We ran a hydrogen-like model (on r²SCAN+rVV10's band mass) on Cd on In's site in In4Sb3As in P-43m (remark: a hydrogen-like estimate) and found that its deepest defect transition level, from the nearer of the VBM and CBM is 0.02 eV and its Cd acceptor level above the valence band maximum is 0.02 eV.
When the point defect K_Ba in Ba₂IrNbO₆ in P6₃mc, #186 is calculated with r²SCAN, against HSE06's band edges, the deepest defect transition level, from the nearer of the VBM and CBM is 0.27 eV and the dopant acceptor level above the VBM is 0.27 eV.
We ran r²SCAN, against HSE06's band edges on the point defect Na_Mg in Mg₂Si₂As₃P in C2, #5 and found that its deepest defect transition level, from the nearer of the VBM and CBM is 0.38 eV, its acceptor level above the VBM is 0.38 eV and its acceptor-related emission peak energy is 1.05 eV.